Simulation summary

crystal & functional & work of separation [J/m²] & shortest distance across [Å] & interface dipole [eV] \\
\hline
Ia3̄ Dy₂O₃(110)/R3̄m NaN₃(011̄2) stack & r2SCAN+rVV10 & 0.88 & 2.28 & 0.12 \\